First-principles data

According to HSE06 hybrid DFT, the F_O–Y_Sn pair in α-SnO (remark: F_O–Y_Sn(0) has rearranged away from the named sites) has a metastable (+/0) thermodynamic transition level above the valence band edge of 0.23 eV and a metastable (+/0) thermodynamic transition level below the conduction band edge of 0.39 eV.
At the HSE06 hybrid DFT level, the Ge_Zr–Vac_Zr pair in baddeleyite (ZrO2) (remark: Ge_Zr–v_Zr(-6) may not be converged) shows a metastable (5-/6-) thermodynamic transition level above the valence band edge of 4.36 eV and a metastable (5-/6-) thermodynamic transition level below the conduction band edge of 0.85 eV.
At the HSE06 hybrid DFT level, the Ge_La–N_O pair in A-type La2O3 shows a metastable (0/-) thermodynamic transition level above the valence band edge of 4.22 eV and a metastable (0/-) thermodynamic transition level below the conduction band edge of 1.08 eV.
At the r2SCAN meta-GGA level, the Al_Hf–Sn_Hf pair in monoclinic HfO2 (space group #14) shows a metastable (-/2-) thermodynamic transition level above the valence band edge of 3.93 eV and a metastable (2-/3-) thermodynamic transition level above the valence band edge of 3.55 eV.
At the HSE06 hybrid DFT level, the As_Si–B_Si pair in low quartz (SiO2) shows a metastable (0/-) thermodynamic transition level above the valence band edge of 5.47 eV and a metastable (0/-) thermodynamic transition level below the conduction band edge of 2.31 eV.
According to HSE06 hybrid DFT, B on Mg's site next to N on O's site in MgO (space group Fm-3m) (remark: B_Mg–N_O(+4) has rearranged away from the named sites; B_Mg–N_O(+4) may not be converged) has a metastable (4+/3+) thermodynamic transition level above the valence band edge of 1.37 eV and a metastable (4+/3+) thermodynamic transition level below the conduction band edge of 5.17 eV.
According to HSE06 hybrid DFT, the N_O–Li_i pair in wurtzite ZnO has a metastable (3+/2+) thermodynamic transition level above the valence band edge of 0.02 eV and a metastable (3+/2+) thermodynamic transition level below the conduction band edge of 2.51 eV.
At the HSE06 hybrid DFT level, the Mg_Hf–Mg_Hf pair in ZrHfO4 (space group #7) (chemically ordered alloy) (remark: the host may rearrange around Mg_Hf–Mg_Hf(-2)) shows a metastable (-/2-) thermodynamic transition level above the valence band edge of 1.13 eV, a metastable (-/2-) thermodynamic transition level below the conduction band edge of 4.46 eV, a metastable (2-/3-) thermodynamic transition level above the valence band edge of 2.30 eV and a metastable (2-/3-) thermodynamic transition level below the conduction band edge of 3.28 eV.
According to HSE06 hybrid DFT, the Vac_In–H_i pair in bixbyite In2O3 (remark: the host may rearrange around v_In–H_i(+1)) has a metastable (+/0) thermodynamic transition level above the valence band edge of 1.74 eV and a metastable (+/0) thermodynamic transition level below the conduction band edge of 0.86 eV.
According to HSE06 hybrid DFT, the P_Si–Vac_O pair in zircon-type HfSiO4 has a metastable (0/-) thermodynamic transition level above the valence band edge of 5.65 eV, a metastable (0/-) thermodynamic transition level below the conduction band edge of 1.59 eV, a metastable (-/2-) thermodynamic transition level above the valence band edge of 6.08 eV, a metastable (-/2-) thermodynamic transition level below the conduction band edge of 1.16 eV, a metastable (2-/3-) thermodynamic transition level above the valence band edge of 5.69 eV and a metastable (2-/3-) thermodynamic transition level below the conduction band edge of 1.55 eV.
According to r2SCAN meta-GGA, the Si_C–O_i pair in 4H-SiC (space group #186) has a metastable (3+/2+) thermodynamic transition level above the valence band edge of -0.16 eV, a metastable (2+/+) thermodynamic transition level above the valence band edge of 1.13 eV, a metastable (+/0) thermodynamic transition level above the valence band edge of 0.76 eV and a metastable (-/2-) thermodynamic transition level above the valence band edge of 2.00 eV.
According to r2SCAN meta-GGA, the N_Te–P_Te pair in zinc-blende ZnTe (remark: a lower state of N_Te–P_Te(+1) may be missing) has a metastable (+/0) thermodynamic transition level above the valence band edge of 0.03 eV.